Computed values

According to PET-OMat-S (machine-learned potential), MnNi$_{5}$Pd$_{2}$ [I4/mmm, #139] has a volume of the conventional unit cell (Z = 2) of 195.8 Å³ and a volume per atom of 12.24 Å³. According to LDA, NiAl7 [Fm-3m] has a unit-cell volume of 463.4 Å³ and a number of atoms in the cell of 32. According to LDA, AlSn [P$\bar{6}$m2, #187] has a cell volume of 129.4 Å³ and a number of atoms in the cell of 6. According to PET-OMat-S (machine-learned potential), Pd$_{6}$CoAl$_{2}$ [Fmmm, #69] has a unit-cell volume (36 atoms) of 521.4 Å³. According to r²SCAN-L, Ge$_{3}$HfO$_{8}$ [Cmmm, #65] has a volume of the unit cell (24 atoms) of 245.8 Å³. At the r²SCAN-L level, Hf$_{2}$PdNiSi$_{2}$ [R3m, #160] shows a cell volume V (hexagonal axes) of 309.4 Å³ and a number of atoms in the cell of 18. According to r²SCAN+U, Li$_{2}$NiF$_{5}$ [P$\bar{1}$, #2] has a unit-cell volume of 165.1 Å³ and a number of atoms in the cell of 16. According to PBE, GeSiO$_{4}$ [Imm2, #44] has a volume of the conventional unit cell of 461.4 Å³ and a number of formula units Z of 4. At the PET-OMAD-S (machine-learned potential) level, ordered In$_{0.5}$Sc$_{0.5}$N [P3m1, #156] shows a conventional cell volume (4 atoms) of 59.07 Å³. At the r2SCAN level, Yb$_{2}$GaSi$_{2}$ [P4/mbm, #127] shows a unit cell volume (10 atoms) of 199.7 Å³. At the PBE level, SrHfO$_{3}$ [P4/mbm, #127] shows a volume of the unit cell of 139.0 Å³ and a number of formula units Z of 2. According to PET-OMAD-S (machine-learned potential), Zr$_{3}$Pt$_{4}$As$_{4}$ [I$\bar{4}$2m, #121] has a unit cell volume of 449.9 Å³ and a number of formula units Z of 2.